Simulation summary

crystal; space group; functional; result
monoclinic Y2NiAlO6; P2_1/c; r²SCAN+U; "VB effective density of states at room temperature 1.6e+20 cm⁻³; spacing between the uppermost valence band and the next one of like spin 0.00 eV; energy separation between the spin-up and spin-down valence-band maxima 0.45 eV"
NaCoRhF6; P312; r²SCAN+U; "VB effective density of states at room temperature 1.4e+21 cm⁻³; spacing between the uppermost valence band and the next one of like spin 0.00 eV; energy separation between the spin-up and spin-down valence-band maxima 0.03 eV"
Cs4(O2)6Cl; Im-3; DFT (r2SCAN); "VB effective density of states at room temperature 1.2e+20 cm⁻³; spacing between the uppermost valence band and the next one of like spin 0.00 eV; energy separation between the spin-up and spin-down valence-band maxima 0.42 eV"
CeCuMgS3; P21/m; DFT (r2SCAN); "VB effective density of states at room temperature 5.9e+20 cm⁻³; spacing between the uppermost valence band and the next one of like spin 0.00 eV; energy separation between the spin-up and spin-down valence-band maxima 0.50 eV"
monoclinic KCrP2O5S2; C2; DFT (r2SCAN); "VB effective density of states at room temperature 3.4e+20 cm⁻³; spacing between the uppermost valence band and the next one of like spin 0.05 eV; energy separation between the spin-up and spin-down valence-band maxima 0.78 eV"
monoclinic KSrMnCl5; C2/c; r²SCAN+U+rVV10; "VB effective density of states at room temperature 7.4e+19 cm⁻³; spacing between the uppermost valence band and the next one of like spin 0.01 eV; energy separation between the spin-up and spin-down valence-band maxima 0.60 eV"
orthorhombic CsNpWO6; Imma; DFT (r2SCAN); "VB effective density of states at room temperature 3.5e+19 cm⁻³; spacing between the uppermost valence band and the next one of like spin 0.21 eV; energy separation between the spin-up and spin-down valence-band maxima 1.72 eV"
Fe-langasite Sr3Fe3SbSi2O14; -; r²SCAN+U; "VB effective density of states at room temperature 9.8e+19 cm⁻³; spacing between the uppermost valence band and the next one of like spin 0.15 eV; energy separation between the spin-up and spin-down valence-band maxima 0.19 eV"
monoclinic CuZn2Ta2O8; C2/c; DFT (r2SCAN); "VB effective density of states at room temperature 3.7e+20 cm⁻³; spacing between the uppermost valence band and the next one of like spin 0.09 eV; energy separation between the spin-up and spin-down valence-band maxima 0.50 eV"
rhombohedral TlCeIn2I6; R3; r²SCAN+U; "VB effective density of states at room temperature 3e+19 cm⁻³; spacing between the uppermost valence band and the next one of like spin 0.30 eV; energy separation between the spin-up and spin-down valence-band maxima 0.01 eV"
monoclinic Sr2NiF7; P2_1/c; r²SCAN+U; "VB effective density of states at room temperature 5.6e+20 cm⁻³; spacing between the uppermost valence band and the next one of like spin 0.00 eV; energy separation between the spin-up and spin-down valence-band maxima 0.58 eV"
monoclinic K3YU2Te6; C2/m; r²SCAN+rVV10; "VB effective density of states at room temperature 6.6e+20 cm⁻³; spacing between the uppermost valence band and the next one of like spin 0.00 eV; energy separation between the spin-up and spin-down valence-band maxima 1.42 eV"
monoclinic RbYCoCl6; C2; r²SCAN+U+rVV10; "VB effective density of states at room temperature 4.4e+20 cm⁻³; spacing between the uppermost valence band and the next one of like spin 0.00 eV; energy separation between the spin-up and spin-down valence-band maxima 0.07 eV"
RbTl2NpF8; I-4m2; DFT (r2SCAN); "VB effective density of states at room temperature 2.4e+20 cm⁻³; spacing between the uppermost valence band and the next one of like spin 0.14 eV; energy separation between the spin-up and spin-down valence-band maxima 0.66 eV"
CsPu(PO4)2; P-3; DFT (r2SCAN); "VB effective density of states at room temperature 6.5e+20 cm⁻³; spacing between the uppermost valence band and the next one of like spin 0.00 eV; energy separation between the spin-up and spin-down valence-band maxima 0.27 eV"
ZnGa2VO6; C2/c; r²SCAN+U; "VB effective density of states at room temperature 3.9e+20 cm⁻³; spacing between the uppermost valence band and the next one of like spin 0.08 eV; energy separation between the spin-up and spin-down valence-band maxima 1.48 eV"
K2LiPu3O12; R-3m; DFT (r2SCAN); "VB effective density of states at room temperature 2e+20 cm⁻³; spacing between the uppermost valence band and the next one of like spin 0.03 eV; energy separation between the spin-up and spin-down valence-band maxima 0.09 eV"
monoclinic Cs3PuCl7; Cm; r²SCAN+rVV10; "VB effective density of states at room temperature 7.6e+20 cm⁻³; spacing between the uppermost valence band and the next one of like spin 0.01 eV; energy separation between the spin-up and spin-down valence-band maxima 0.05 eV"
trigonal Np2H2Br3Cl; P3m1; r²SCAN+rVV10; "VB effective density of states at room temperature 1.4e+21 cm⁻³; spacing between the uppermost valence band and the next one of like spin 0.00 eV; energy separation between the spin-up and spin-down valence-band maxima 0.19 eV"
cubic Rb2NaZrCl6; Fm-3m; r²SCAN+rVV10; VB effective density of states at room temperature 6.1e+20 cm⁻³
CoMnFe(PO4)3; Pm; r²SCAN+U; "VB effective density of states at room temperature 1.7e+20 cm⁻³; spacing between the uppermost valence band and the next one of like spin 0.17 eV; energy separation between the spin-up and spin-down valence-band maxima 0.02 eV"
YAl2CmO6; Imm2; DFT (r2SCAN); "VB effective density of states at room temperature 2.5e+19 cm⁻³; spacing between the uppermost valence band and the next one of like spin 0.15 eV; energy separation between the spin-up and spin-down valence-band maxima 1.01 eV"
monoclinic AgV(SO4)2; C2/m; r²SCAN+U; "VB effective density of states at room temperature 7.5e+19 cm⁻³; spacing between the uppermost valence band and the next one of like spin 0.30 eV; energy separation between the spin-up and spin-down valence-band maxima 0.40 eV"
orthorhombic LaCr2AmO6; Pmc2_1; r²SCAN+U; "VB effective density of states at room temperature 4.5e+20 cm⁻³; spacing between the uppermost valence band and the next one of like spin 0.00 eV; energy separation between the spin-up and spin-down valence-band maxima 0.82 eV"
Mg30ZnMnO32; P4/mmm; r²SCAN+U; "VB effective density of states at room temperature 1.9e+20 cm⁻³; spacing between the uppermost valence band and the next one of like spin 0.06 eV; energy separation between the spin-up and spin-down valence-band maxima 1.81 eV"
Ag2HgCdF8; F222; DFT (r2SCAN); "VB effective density of states at room temperature 2.7e+20 cm⁻³; spacing between the uppermost valence band and the next one of like spin 0.00 eV; energy separation between the spin-up and spin-down valence-band maxima 0.22 eV"
rhombohedral CaPuBr6; R-3; r²SCAN+rVV10; "VB effective density of states at room temperature 5.9e+19 cm⁻³; spacing between the uppermost valence band and the next one of like spin 0.09 eV; energy separation between the spin-up and spin-down valence-band maxima 0.40 eV"
Hg3MoSe2F6; P-1; r²SCAN+U; "VB effective density of states at room temperature 1e+20 cm⁻³; spacing between the uppermost valence band and the next one of like spin 0.04 eV; energy separation between the spin-up and spin-down valence-band maxima 1.58 eV"
Ni3OF5; P2/m; r²SCAN+U; "VB effective density of states at room temperature 2.7e+20 cm⁻³; spacing between the uppermost valence band and the next one of like spin 0.07 eV; energy separation between the spin-up and spin-down valence-band maxima 0.68 eV"
II-Ni4Nb2O9; -; r²SCAN+U; "VB effective density of states at room temperature 3.3e+20 cm⁻³; spacing between the uppermost valence band and the next one of like spin 0.00 eV; energy separation between the spin-up and spin-down valence-band maxima 0.31 eV"
monoclinic Ce2Br5Cl; Pm; r²SCAN+U; "VB effective density of states at room temperature 2e+21 cm⁻³; spacing between the uppermost valence band and the next one of like spin 0.00 eV; energy separation between the spin-up and spin-down valence-band maxima 0.63 eV"
rhombohedral RbCrSe2; R-3m; r²SCAN+rVV10; "VB effective density of states at room temperature 8.6e+19 cm⁻³; spacing between the uppermost valence band and the next one of like spin 0.00 eV; energy separation between the spin-up and spin-down valence-band maxima 0.11 eV"